DFT results

Q: What does r²SCAN+rVV10 give for tetragonal YbCsTe4 (space group P4/nbm, tetragonal)?
A: The magnetic moment per formula unit is 0.00 μB.

Q: What does hybrid DFT (HSE06) give for MnPdPt4 (space group C2/m) (remark: not the ground state)?
A: The total magnetic moment per formula unit is 6.19 μB.

Task: estimate the DFT (r2SCAN) result for triclinic CuSrSb2O5 (space group P-1, triclinic).
Answer: net magnetic moment 0.00 μB/formula unit

Q: What does rev-vdW-DF2 give for orthorhombic LuSBr (space group Pmmn, orthorhombic)?
A: The magnetic moment is 0.00 μB per formula unit.

Task: estimate the r²SCAN+U+rVV10 result for monoclinic W2Cs2O7 (space group P21/c, monoclinic).
Answer: net moment 0.00 μB/formula unit

Q: What does DFT (LDA) give for tetragonal Mn2SrCaO6 (space group P4/mmm, tetragonal) (remark: not the ground state)?
A: The net magnetic moment is 5.80 μB per formula unit.

Task: estimate the DFT (r2SCAN) result for Ba7Cd2Zn4Hf4O21 (space group Cmmm).
Answer: magnetic moment per formula unit 0.00 μB

Q: What does DFT-PBEsol give for RhCo (space group P-6m2)?
A: The net magnetic moment per formula unit is 1.90 μB.